Calculated properties

Task: estimate the HSE03 result for TaVSn2 (I4mm).
Answer: volume of the conventional unit cell 165.1 Å³ and number of formula units Z 2

Q: What does rev-vdW-DF2 give for SnGeO2 (P4/nmm)?
A: The unit cell volume is 128.3 Å³, the number of formula units Z is 2 and the volume per atom is 16.04 Å³.

Q: What does HSE06+D3 give for Kr (Fm-3m)?
A: The volume of the conventional unit cell is 223.8 Å³, the number of atoms in the cell is 4 and the volume per atom is 55.95 Å³.

Q: What does PET-OMat-S (machine-learned potential) give for ZrPt2Ag (I4/mmm)?
A: The unit cell volume is 136.4 Å³ and the number of formula units Z is 2.

Task: estimate the MACE-MPA-0+D3(BJ) (machine-learned potential) result for BiSbSeTe2 (C2/m).
Answer: cell volume V 622.4 Å³ and number of formula units Z 4

Task: estimate the r2SCAN meta-GGA result for PbSrBiSbO6 (F-43m).
Answer: unit cell volume (40 atoms) 610.6 Å³ and volume per atom 15.27 Å³

Q: What does r2SCAN meta-GGA give for TbCoGa5 (P4/mmm)?
A: The volume of the unit cell is 118.5 Å³, the number of formula units Z is 1 and the volume per atom is 16.93 Å³.

Task: estimate the r2SCAN meta-GGA result for Nb4WGe3 (I4/mcm).
Answer: cell volume 522.3 Å³ and number of atoms in the cell 32

Task: estimate the SCAN+rVV10 result for NaCaCdAs (F-43m).
Answer: unit cell volume 379.2 Å³ and number of atoms in the cell 16

Q: What does r2SCAN meta-GGA give for LaCoGe2 (Cmcm)?
A: The unit cell volume (16 atoms) is 310.4 Å³.

Q: What does r2SCAN meta-GGA give for Zr4C2SbS (P-6m2)?
A: The unit-cell volume is 134.2 Å³ and the number of atoms in the cell is 8.

Task: estimate the DFT (PBE) result for MnFeCo2P2 (P2_1/m).
Answer: cell volume V 132.8 Å³ and number of atoms in the cell 12